Calculated properties

## Zn₂AuLa (Cmcm, no. 63)
r²SCAN results
real part ε1 of the complex permittivity for 633 nm light: -1.5
Im(ε) at 633 nm: 22

## Cu₄NiHo (Cmmm, no. 65), (0 4 1) facet, NM calculation
r²SCAN results
vacuum work function: 3.89 eV

## NiLaSb₂ (P4/nmm, no. 129)
r²SCAN results
ħω_p: 3.67 eV
r.m.s. Fermi speed: 4.40 ×10⁵ m/s
ρ0λ product: 18.2 ×10⁻¹⁶ Ω m²
min. plasma freq.: 1.66 eV
maximum plasma frequency: 4.34 eV
resistivity scaling figure of merit ρλ for the best axis: 13.4 ×10⁻¹⁶ Ω m²

## TiScP₂ (R-3m, no. 166)
PBEsol+DMFT results
largest local d moment surviving at long times in the paramagnet: 0.151 μB
instantaneous d-shell moment (maximum over sites): 1.577 μB
mass enhancement factor: 1.136